crystal	symmetry	system	functional	result	measured
AgBaTeCl	No. 129	-	r2SCAN+rVV10	bulk modulus 39 GPa	-
BaPd3As	P4/nmm	-	DFT-r2SCAN	unscreened plasma energy of free electrons 2.90 eV; lowest plasmon 11.93 eV; sunlight absorbed by an opaque piece 53 %; daylight through a 10 nm film 32 %; width of hyperbolic range 0.00 eV; mean interband ε2 from 800 to 2500 nm 19	-
(001) Sc5O7 surface	No. 12	-	DFT-PBEsol	surface energy 1.20 J/m²	-
ordered AlSb0.75As0.25	No. 215	-	r2SCAN+rVV10 shifted to the HSE06 gap	direct absorption at 589 nm 1.2 per μm; efficiency of an ideal solar cell 0.5 μm thick by direct absorption 20.0 %	-
GaInNa2Te4	No. 38	-	DFT-HSE06	calculated band gap 1.21 eV	-
CaI2 (calcium iodide)	No. 164	-	DFT-HSE06	calculated least direct gap 5.20 eV; calculated band gap with spin-orbit coupling 4.24 eV	band gap 6.0 eV
AlGa2P3	No. 8	-1% (010) biaxial strain	mBJ	hole mass (harmonic mean over directions) 0.410 m_e	-
AgSn4(PO4)6	P-1	-	r2SCAN shifted to the HSE06 gap	refractive index at long wavelengths 1.87; electronic permittivity 3.51; refractive index at 589 nm 1.56; birefringence at long wavelengths 0.253; birefringence at 589 nm 0.208; onset of direct absorption at 1 per μm 1.33 eV	-
TiHf2S6	No. 12	at 300 kelvin	r2SCAN+rVV10	lattice thermal conductivity 4.3 W/(m K); isotopically pure lattice thermal conductivity 4.3 W/(m K); lattice thermal conductivity in 100 nm grains 2.6 W/(m K); lattice thermal diffusivity 2.4 mm²/s; isochoric heat capacity 1.74 MJ/(m³ K); heat capacity weighted anharmonic linewidth percent of frequency 6.0	-
Ta2CuSe6	No. 12	-	r2SCAN+rVV10	interband ε2 (0.5 eV) 27; interband ε2 (0.75 eV) 8.3; interband ε2 (1 eV) 13; interband ε2 (1.25 eV) 7.9; interband ε2 (1.5 eV) 6.0; interband ε2 (2 eV) 12	-
Ba2SnSbS5	Cmc21	-	DFT-HSE06	calculated band gap with spin-orbit coupling 0.00 eV	-
GaHfB4	No. 71	-	DFT-r2SCAN	volume 9.8 Å³ per atom	-
Sn2AgCaS4	No. 10	Sn-119 Moessbauer spectrometry	DFT-r2SCAN	mean isomer shift against CaSnO3 or SnO2 3.51 mm/s	-
(010) CoAgF6 surface	No. 2	top layer F, then F and F	r2SCAN+U+rVV10	moment within spheres of topmost atoms (Co) 2.93 μB	-
NbTaCuS4	No. 156	-	r2SCAN+rVV10	bulk modulus 71 GPa	-
Ca4Ni3Bi8	P-4m2	-	r2SCAN+rVV10	wavelength (dip in reflectance) 400 nm; reflectance (dip in reflectance) 35 %	-
Al8GaAu4Sr	No. 99	-	DFT-r2SCAN	interband ε2 (3 eV) 17; interband ε2 (5 eV) 5.9	-
NaClF2	R-3m	-	DFT-HSE06	calculated least direct gap 4.28 eV; calculated band gap with spin-orbit coupling 4.16 eV	-
(011) Pd5CaP2 surface	No. 71	top layer Ca, then Pd	DFT-r2SCAN	work function 2.98 eV	-
FeMgF4	No. 65	at 300 kelvin	r2SCAN+U	lattice thermal conductivity within one 100 nm grain (a) 6.1 W/(m K); lattice thermal conductivity within one 100 nm grain (b) 6.9 W/(m K); lattice thermal conductivity within one 100 nm grain (c) 9.4 W/(m K)	-
(104) Mn2SrSiAs surface	No. 107	-	DFT-r2SCAN	surface energy 0.87 J/m²	-
C20H24Cl2N8Ru	No. 79	-	r2SCAN+rVV10	field gradient Vzz (Ru) 8.71 ×10²¹ V/m²; field gradient's asymmetry (Ru) 0.00; quadrupole coupling size (Ru) 96.9 MHz; highest NQR line (Ru) 29.1 MHz	-
AuCrSe2	R-3m	-	DFT-r2SCAN	energy above hull 0.0 meV/atom; cohesive energy 3.55 eV/atom; density 7.51 g/cm³; formation energy with spin-orbit coupling -0.547 eV/atom	-
In4SiS4	No. 9	-	r2SCAN+rVV10	electron density of states mass 1.5 m_e; effective density of conduction states at 300 K 4.6e+19 per cm³; distance to the next conduction band 0.38 eV; hole mass 0.70 m_e; hole density of states mass 1.8 m_e; effective density of valence states at 300 K 5.8e+19 per cm³	-
YIrGe2	Immm	(103) surface, ending in YGe2 over 2 Ge	DFT-r2SCAN	outer atoms move out from slab middle (Y) -0.17 Å; outer atoms move out from slab middle (Ge) -0.07 Å	-
IrMnZr2	No. 123	-	r2SCAN + SOC	orbital moments (spins along a, Zr) -0.006 μB	-
Cu2ZnO4	Fd-3m	at 300 K	DFT-r2SCAN	lattice thermal conductivity 36 W/(m K); isotopically pure lattice thermal conductivity 37 W/(m K); lattice thermal conductivity in 100 nm grains 14 W/(m K); lattice thermal diffusivity 12 mm²/s; isochoric heat capacity 3.14 MJ/(m³ K); heat capacity weighted anharmonic linewidth percent of frequency 0.65	-
V2O3F	No. 38	at 300 kelvin	r2SCAN+U	median speed (heat carriers along the worst direction) 2.5 km/s; median lifetime (heat carriers along the worst direction) 6.1 ps	-
TlLiGeF6	No. 149	-	DFT-r2SCAN	energy above hull 17 meV/atom; cohesive energy 4.12 eV/atom; density 4.78 g/cm³; formation energy with spin-orbit coupling -2.674 eV/atom	-
Y4PSe3	No. 139	-	DFT-r2SCAN	wavelength (dip in reflectance) 510 nm; reflectance (dip in reflectance) 8 %	-
GaAs(110) (F-43m) with a PbS(100) (Fm-3m) overlayer	-	-	r2SCAN+rVV10	work of separation 0.393 J/m²; shortest distance across 2.39 Å; interface dipole -0.868 eV	-
Fe2SmGe2	No. 139	-	r2SCAN+DMFT at 600 K with a fixed double counting, paramagnetic, from the conductivity under 0.5 eV	plasma energy of the conductivity under 0.5 eV by DMFT 3.31 eV	-